Calculated properties

r2SCAN+rVV10 predicts that Ba₃TbInS₆ in R3̄c, rhombohedral has an electron effective mass in the ab plane of 1.1 m_0 and a me* along c of 0.39 m_0.
DFT (r2SCAN) gives Hf2Ru3Sb2 in R3m an electron effective mass in the ab plane of 3.2 m_0 and a me* along c of 2.2 m_0.